Computed values

[r2SCAN + spin-orbit coupling] calcium nitride chloride [R-3m], electrons: highest power factor over relaxation time (300 K) = 12 ×10¹⁰ W/(m K² s), highest power factor over relaxation time (600 K) = 32 ×10¹⁰ W/(m K² s), highest power factor over relaxation time (900 K) = 57 ×10¹⁰ W/(m K² s)
[r²SCAN] ZrCu4ZnAl2 [R-3m]: unscreened plasma energy of free electrons = 5.11 eV, least unscreened plasma energy over polarisations = 4.91 eV, lowest plasmon = 15.07 eV, plasmonic quality −ε1/ε2 at 633 nm = 0.19, sunlight absorbed by an opaque piece = 39 %, daylight through a 10 nm film = 26 %
[r²SCAN] CdPt5As [P4/mmm]: formation energy = -0.30 eV per atom
[HSE06] Ba2AlZrS5 [Cmc21]: calculated band gap = 0.00 eV
[revTPSS] cesium iodate [R3m]: formation energy = -0.95 eV per atom; vs experiment: CsIO3 (phase not stated): formation enthalpy -526.3 kJ/mol (298 K)
[r²SCAN] MnFe3Al4 [P4/mmm]: interband ε2 (3 eV) = 15, interband ε2 (5 eV) = 12
[r2SCAN+DMFT at 600 K with no U on the anions] Mg2MoN3 [Cmcm], double counting: following, bands: r2scan, kelvin: 600, wavelength: 633: paramagnet's gap in DMFT's optics = 0.0 eV, reflectance at 633 nm by DMFT = 21 %, absorption coefficient at 633 nm by DMFT = 6.9 per μm, weight of the conductivity under 0.5 eV by DMFT, as a share of the bands' = 95 %, solar absorptance of a metal's flat surface by DMFT = 71 %, daylight transmittance of a 10 nm film by DMFT = 70 %
[r2SCAN with hybrid band edges] amorphous Al0.9Hf0.1O1.55 on monolayer WS2 (remark: a learned potential made the glass; this method failed its lab check): electron barrier = 1.813 eV, hole barrier = 3.204 eV
[r²SCAN] SrTcH9 [P63/mmc]: energy above hull = 0.0 meV/atom, cohesive energy = 2.92 eV/atom, density = 3.24 g/cm³
[r2SCAN+rVV10] melt-quenched amorphous Ge50Te50 (remark: a learned potential made the glass): density = 5.53 g/cm³
[r²SCAN] Mg5Pd2Au [Pbam]: electrons per atom (filled shells, Pd 4d) = 9.7, band centre from the Fermi level (filled shells, Pd 4d) = -3.06 eV, electrons per atom (filled shells, Au 5d) = 9.8, band centre from the Fermi level (filled shells, Au 5d) = -5.41 eV
[r²SCAN] Pd5Cu4 [I4/mmm]: phonon-limited resistivity at 300 K = 5.2 μΩ cm
[DD-RSH-CAM] Ag2SiSe3 [P21/c], Ag self-interstitial: transition level above valence band (+1/0) = 2.14 eV, transition level below conduction band (+1/0) = 0.02 eV
[Meep, on r2SCAN+U] Cr2GeO6 [P42/mnm]: wire-grid extinction ratio at 248 nm = 28.6 dB, wire-grid transmittance at 248 nm = 47 %
[HSE06] GeSe2S [P-1]: calculated band gap = 2.15 eV
[PBEsol] CuAlTe2 [I-42d], -1.5% biaxial strain in the (100) plane: lowest optical phonon at the zone centre (negative if imaginary) = 54.86 cm⁻¹
[HSE06] Tl2MnSnTe4 [I-42m]: calculated band gap = 0.91 eV
[r²SCAN] Ba2Bi3 [Immm]: elongation of the equilibrium shape = 1.25, flatness of the equilibrium shape = 1.047, share of the equilibrium shape on its main form of face = 32 %, mean surface energy of the equilibrium shape = 0.37 J/m², formation energy of a 5 nm particle = -0.818 eV per atom, sphericity of the equilibrium shape = 0.93
[r2SCAN+rVV10] RbSeH [P21/m]: energy above hull = 14 meV/atom, cohesive energy = 2.78 eV/atom, density = 3.25 g/cm³
[HSE06] NaAl3O6H2 [R-3m]: calculated band gap = 7.26 eV
[r2SCAN+rVV10 with HSE06 band edges] Ir(111) contact to ML Bi2Se3 (remark: this method failed a lab check: a barrier's change between two contacts, against spectra): hole barrier = 1.582 eV
[rSCAN] Mg2HgO3 [P2/m], on the lattice of Mg2CdO3: onset of strong absorption (10 per μm) = 2.753 eV, reflectance at 589 nm = 17.12 %, refractive index at 589 nm = 2.400, extinction coefficient at 589 nm = 0.148, refractive index at 193 nm = 1.792, extinction coefficient at 193 nm = 0.970
[r2SCAN+rVV10] Cs3Sn2GeBr9 [P-3m1]: volume = 36.5 Å³ per atom
[r²SCAN] Ti3Nb [I4/mmm]: reflectance (450 nm) = 52 %, reflectance (550 nm) = 54 %, reflectance (633 nm) = 56 %, reflectance (650 nm) = 57 %